DFT results

crystal  space group  system  functional  remark  result
orthorhombic ordered TaGe0.25Sn0.75  Cmmm, orthorhombic  -  DFT-PBEsol  without LO-TO splitting  highest optical phonon frequency at Γ 208 cm^-1
orthorhombic Rh3Ge2  Cmcm, orthorhombic  -  DFT-r2SCAN  -  bare Drude plasma energy 3.36 eV; minimum Drude plasma frequency over polarization directions 2.37 eV; energy of the lowest plasmon mode 21.29 eV; solar absorptance of an opaque sample 44 %; luminous transmittance of a 10 nm thick film 22 %; width of the hyperbolic frequency range 0.00 eV
monoclinic TeSe2  C2, monoclinic  -  r²SCAN+rVV10  -  enthalpy of formation 0.0 eV atom⁻¹
triclinic zinc pyrovanadate (Zn2V2O7)  P-1, triclinic  -  DFT-HSE06  -  calculated minimum direct energy gap 3.80 eV; bandgap calculated with spin–orbit coupling (SOC) 3.67 eV
triclinic C14H28N2O8  P-1, triclinic  -  r²SCAN+rVV10  -  d_NN(H–O) 1.05 Å; d_NN(H–N) 1.07 Å; d_NN(C–H) 1.08 Å; d_NN(C–O) 1.22 Å
cubic Cu6SnO8  Fm-3m, cubic  -  DFT-PBEsol  -  enthalpy of formation -0.8 eV atom⁻¹
orthorhombic ScRhSi  Pnma, orthorhombic  -  DFT-r2SCAN  -  one-dimensional rms displacement of Sc atoms at 298 K 0.075 Å; one-dimensional rms displacement of Rh atoms at 298 K 0.064 Å; one-dimensional rms displacement of Si atoms at 298 K 0.071 Å
tetragonal copper tungsten selenide (Cu2WSe4)  I-42m, tetragonal  temperature: 300  r²SCAN+rVV10  -  highest principal lattice thermal conductivity (LTC) at 300 K from an r2SCAN phonon BTE calculation 6.25 W/m·K; direction-averaged phonon thermal conductivity of the isotopically pure crystal at 300 K from the Boltzmann transport equation with r2SCAN 4.71 W/m·K; Γ_4ph/Γ_total of heat-carrying phonons at 300 K (r2SCAN, BTE) 12.1 %; phonon MFP at 50% of cumulative κ_L at 300 K from the Boltzmann transport equation with r2SCAN 49.2 nm; lattice contribution to the thermal conductivity along a at 300 K (Boltzmann transport, r2SCAN functional) 6.25 W/m·K; BTE-calculated b-direction phonon thermal conductivity κ_ph at 300 K in r2SCAN 6.25 W/m·K
orthorhombic La2Cu5Zn  Cmcm, orthorhombic  -  DFT-r2SCAN  -  La 5d electron count per atom (filled states) 2.6; centroid of the occupied La 5d PDOS (E_F = 0) -2.37 eV; La 4f electron count per atom (filled states) 0.2; centroid of the occupied La 4f PDOS (E_F = 0) -1.86 eV; Cu 3d electron count per atom (filled states) 9.7; centroid of the occupied Cu 3d PDOS (E_F = 0) -3.11 eV
tetragonal NdNi2As2  I4/mmm, tetragonal  -  DFT-r2SCAN  -  elastic tensor component C11 218 GPa; elastic tensor component C12 61.1 GPa; elastic tensor component C13 87.6 GPa; elastic tensor component C33 147 GPa; elastic tensor component C44 66.2 GPa; elastic tensor component C66 44.5 GPa
tetragonal K4ScPu3O12  I4/m, tetragonal  -  r²SCAN+U  -  valence band edge splitting ΔE_v between spin channels 0.08 eV; energy separation between the spin-up and spin-down conduction band minima 0.44 eV
monoclinic Am5Ta2O12  C2/m, monoclinic  -  DFT-r2SCAN  -  volume 15 Å^3/atom
monoclinic Li2ThGeSe4  P2/m, monoclinic  -  DFT-HSE06  -  calculated direct band gap 1.906 eV
(10-17) rhombohedral Ni2PtSi4 surface  R-3m, rhombohedral  ISPIN = 1  DFT-r2SCAN  -  γ_surf 1.6 J m-2
KGeWO5  C2/c  -  r²SCAN+U  -  hull distance 52 meV per atom; volumetric mass density 5.73 g/cc
monoclinic KUSiO5  C2/c, monoclinic  -  DFT-HSE06  -  max. abs. magnetic moment per U atom (within atomic spheres) 0.87 μ_B
MnSi2B2O8  Pnma  -  r²SCAN+U  -  bulk elastic modulus 104 GPa
Zr2Co3Ni  R-3m  -0.75% biaxial strain in the (10-10) plane  EAM (force field)  -  strain energy per atom 1.269 meV per atom; average in-plane normal stress (+ tensile, − compressive) -2.000 GPa
orthorhombic BaGa4O7  Pmn2_1, orthorhombic  potassium replacing barium  r²SCAN with HSE06 band edges  further charges may be stable  unpaired-electron count n_unp at a net charge of 0 1; unpaired-electron count n_unp at a net charge of -1 0.00
monoclinic copper(II) metavanadate (CuV2O6)  C2/c, monoclinic  at T = 300 K  DFT-r2SCAN  -  third-order force as a percentage of the second-order force for classical thermal displacements 16
orthorhombic Pb2MnF11  Ibam, orthorhombic  -  DFT-r2SCAN  -  enthalpy of formation -2.2 eV atom⁻¹
MgLi2SiSe4  I-42m  -  SCAN  -  calculated E_gap 2.8 eV
orthorhombic Zn2AsN3  Cmc2_1, orthorhombic  -  DFT-r2SCAN  -  direction-averaged optical dielectric constant 5.756; n_∞ (orientational average) 2.399
rhombohedral LiVSe2  R3m, rhombohedral  -  DFT (LDA)  -  frequency of the lowest Γ-point optical mode (negative values denote imaginary frequencies) 156.8 cm^-1
hexagonal caesium nickel chloride (CsNiCl3)  P6_3/mmc, hexagonal  at T = 300 K  r²SCAN+U+rVV10  -  frequency at 50% cumulative lattice thermal conductivity 64 cm^-1; frequency at 90% cumulative lattice thermal conductivity 167 cm^-1
orthorhombic (H3O)CdCl3  Pnma, orthorhombic  -  r²SCAN+rVV10  -  V_zz(Cd) 3.99 ×10²¹ V/m²; EFG asymmetry parameter η at the Cd site 0.87; V_zz(O) -12.5 ×10²¹ V/m²; EFG asymmetry parameter η at the O site 0.13; magnitude of C_Q(O) 7.75 MHz; highest O NQR frequency 2.32 MHz
orthorhombic Ba3Ag2Zn2  Immm, orthorhombic  -  DFT-r2SCAN  -  Ba 5p electron count per atom (filled states) 6.0; centroid of the occupied Ba 5p PDOS (E_F = 0) -14.32 eV; Ag 4d electron count per atom (filled states) 9.9; centroid of the occupied Ag 4d PDOS (E_F = 0) -4.95 eV; Zn 3d electron count per atom (filled states) 10; centroid of the occupied Zn 3d PDOS (E_F = 0) -7.45 eV
orthorhombic MgV2O5  Pmmn, orthorhombic  -  r²SCAN+U  -  enthalpy of formation -2.6 eV atom⁻¹
tetragonal Zr3Ru2Pb2  I4/mmm, tetragonal  -  DFT-r2SCAN  -  volumetric mass density 9.72 g/cc; E_hull (compound itself excluded from the hull) 129 meV per atom; E_coh 5.42 eV atom⁻¹; density of states at the Fermi level 0.69 per eV per atom
rhombohedral HgIn(01-12) deposited on stannite Cu2CdSnTe4(103)  -  -  r²SCAN+rVV10  this method failed a lab check: work of separation  W_sep 0.73 J m-2
K3La3PuO8  R-3m  -  DFT-r2SCAN  -  300 K effective density of valence-band states N_V 3.2e+20 per cm³; separation of the two highest valence bands in the VBM spin channel 0.01 eV; energy separation between the spin-up and spin-down valence-band maxima 1.88 eV
K2NiF4-type dipotassium manganese tetrafluoride  -  -  r²SCAN+U  -  net magnetization 0.0 μB/atom